{"formula": "CrTe2", "sg": "P63mc", "xc": "r2SCAN+rVV10", "net magnetic moment of the monolayer [μB per formula unit]": 2.5, "layer thickness between outermost atomic planes [Å]": 3.36, "interlayer spacing in the crystal [Å]": 6.30, "shortest distance between atoms in adjacent layers [Å]": 3.86}
{"formula": "IrY₈", "sg": "P6̄2m", "xc": "r²SCAN", "DOS at the Fermi level (SOC included) [per eV per atom]": 1.10, "cohesive energy E_c including the spin-orbit interaction [eV/atom]": 4.53}
{"formula": "CuNi₃", "sg": "P4/mmm", "xc": "r²SCAN", "mean Bader effective charge Q_B of Ni [e]": -0.01, "mean Bader effective charge Q_B of Cu [e]": 0.02}
{"formula": "palladium(II) disulfate (121̄)", "sg": "P2₁/c", "case": "terminated by half a plane of O over 2 O, half a plane of O and SO₂", "xc": "r²SCAN", "outward displacement of the outermost O atoms relative to the slab centre [Å]": 0.08}